DFT results

## Zr₃TiBi₂As₂ [#156]
DFT (PBEsol) results
minimum optical phonon frequency ω_min at the Γ point (imaginary modes negative): 71.38 cm-1

## C₇H₄NiO₂S₇ [#15], at a pressure of 4 GPa
rVV10 results
minimum optical phonon frequency ω_min at the Γ point (imaginary modes negative): 50.14 cm-1

## BaCaAg₂Sn₂ [#44], under biaxial strain of -1.5% in the (100) plane
r2SCAN meta-GGA results
minimum optical phonon frequency ω_min at the Γ point (imaginary modes negative): 50.48 cm-1

## V₂C [#166]
DFT (PBEsol) results
minimum optical phonon frequency ω_min at the Γ point (imaginary modes negative): 252.5 cm-1

## YWO₄ [#65]
r2SCAN meta-GGA results
remark: doubtful
minimum optical phonon frequency ω_min at the Γ point (imaginary modes negative): 19.48 cm-1

## ordered Ge₁.₅Si₁.₅C [#25], at a pressure of 3 GPa
DFT (PBEsol) results
minimum optical phonon frequency ω_min at the Γ point (imaginary modes negative): 77.06 cm-1

## LaScCu₂O₂Te₂ [#99]
MACE-MPA-0 (machine-learned potential) results
minimum optical phonon frequency ω_min at the Γ point (imaginary modes negative): 30.76 cm-1

## Y₂Sc₂CAs₂ [#139]
PET-OMAD-S (machine-learned potential) results
minimum optical phonon frequency ω_min at the Γ point (imaginary modes negative): 93.20 cm-1

## Ce₂Zn₂Al₄SiGe [#38]
PET-OMat-S (machine-learned potential) results
minimum optical phonon frequency ω_min at the Γ point (imaginary modes negative): 81.66 cm-1

## LaRhGe₃ [#107], fixed LaCoGe₃ cell
PET-OMAD-S (machine-learned potential) results
minimum optical phonon frequency ω_min at the Γ point (imaginary modes negative): 94.76 cm-1

## In₂Al₂PAs₃ [#115], under biaxial strain of +1% in the (110) plane
HSE06 hybrid DFT results
minimum optical phonon frequency ω_min at the Γ point (imaginary modes negative): 60.84 cm-1

## MgTiO3 [Cmcm]
SevenNet-0 (machine-learned potential) results
minimum optical phonon frequency ω_min at the Γ point (imaginary modes negative): -70.04 cm-1

## Ag₈Al [#139], under biaxial strain of -1.5% in the (110) plane
SevenNet-l3i5 (machine-learned potential) results
minimum optical phonon frequency ω_min at the Γ point (imaginary modes negative): 75.57 cm-1

## YNb₂B₆ [#191]
MACE-MPA-0 (machine-learned potential) results
minimum optical phonon frequency ω_min at the Γ point (imaginary modes negative): 175.4 cm-1

## MgSc₂In [#123]
SG4 results
minimum optical phonon frequency ω_min at the Γ point (imaginary modes negative): 137.9 cm-1

## Pd₄S [#114], uniaxial strain ε = +3.6% along [100]
PET-OMat-S (machine-learned potential) results
minimum optical phonon frequency ω_min at the Γ point (imaginary modes negative): 45.25 cm-1

## KAuH₃ [#139]
PET-OMat-S (machine-learned potential) results
minimum optical phonon frequency ω_min at the Γ point (imaginary modes negative): 44.17 cm-1

## GeBiTe3 [R-3], on the lattice of SiBiTe3
HSE06+D3(BJ) results
minimum optical phonon frequency ω_min at the Γ point (imaginary modes negative): 31.29 cm-1

## fluorite-type PtSn2 [Fm-3m], +2.4% biaxial strain in the (110) plane
r2SCAN meta-GGA results
minimum optical phonon frequency ω_min at the Γ point (imaginary modes negative): 107.8 cm-1

## ordered PbSe₀.₅Te₀.₅ [#129], under biaxial strain of +1.6% in the (001) plane
r2SCAN meta-GGA results
minimum optical phonon frequency ω_min at the Γ point (imaginary modes negative): -57.69 cm-1

## YClBr₂ [#12], under biaxial strain of +2.25% in the (001) plane
DFT-LDA results
minimum optical phonon frequency ω_min at the Γ point (imaginary modes negative): 36.10 cm-1

## AgCuCl₆ [#149]
DFT-LDA results
minimum optical phonon frequency ω_min at the Γ point (imaginary modes negative): 86.82 cm-1

## In4N2PAs [Pmm2]
DFT (PBEsol) results
minimum optical phonon frequency ω_min at the Γ point (imaginary modes negative): 56.73 cm-1

## LuWO₄ [#13], under biaxial strain of +1.6% in the (010) plane
DFT (PBEsol) results
minimum optical phonon frequency ω_min at the Γ point (imaginary modes negative): 77.52 cm-1

## Nb₂IrPt₅ [#139], uniaxial strain ε = -2% along [100]
PET-OMat-S (machine-learned potential) results
minimum optical phonon frequency ω_min at the Γ point (imaginary modes negative): 61.10 cm-1

## HfTaNbC₂ [#44]
r2SCAN meta-GGA results
minimum optical phonon frequency ω_min at the Γ point (imaginary modes negative): 121.9 cm-1

## VZrCN [#109]
DFT (PBEsol) results
minimum optical phonon frequency ω_min at the Γ point (imaginary modes negative): 124.2 cm-1

## Ti₆PtGa [#200]
DFT (PBEsol) results
minimum optical phonon frequency ω_min at the Γ point (imaginary modes negative): 121.4 cm-1
dimensionless electron–phonon coupling λel-ph: 0.683
300 K electron mean free path: 1.611 nm

## Cu₂CdSiSTe₂Se [#8], +2.4% [100]/[010] shear strain
HSE06 hybrid DFT results
minimum optical phonon frequency ω_min at the Γ point (imaginary modes negative): 45.42 cm-1

## MnCo₂Al₅ [#139]
PET-OMat-S (machine-learned potential) results
minimum optical phonon frequency ω_min at the Γ point (imaginary modes negative): 147.6 cm-1

## NaLiMgTe₂ [#156]
PET-OMat-S (machine-learned potential) results
minimum optical phonon frequency ω_min at the Γ point (imaginary modes negative): 53.83 cm-1

## CuTeF₆ [#225]
SevenNet-0 (machine-learned potential) results
minimum optical phonon frequency ω_min at the Γ point (imaginary modes negative): -33.49 cm-1